DFT results

full matrix elements in PBEsol, on HSE06's bands predicts that chalcopyrite ZnSiAs2 has a μ_n computed using full matrix elements of 470 cm² V⁻¹ s⁻¹.